First-principles data

iron(II) titanate (FeTiO3) in Cc
functional: r²SCAN+U
field gradient Vzz (Fe): 15.8 ×10²¹ V/m²
field gradient's asymmetry (Fe): 0.24
field gradient Vzz (Ti): 1.98 ×10²¹ V/m²
field gradient's asymmetry (Ti): 0.60
quadrupole coupling size (Ti): 11.8 MHz
highest NQR line (Ti): 2.43 MHz

Sr2ZnInN in P21/m
functional: r²SCAN+rVV10
field gradient Vzz (Zn): -14.0 ×10²¹ V/m²
field gradient's asymmetry (Zn): 0.45
quadrupole coupling size (Zn): 41.3 MHz
highest NQR line (Zn): 11.9 MHz
field gradient Vzz (In): -20.0 ×10²¹ V/m²
field gradient's asymmetry (In): 0.20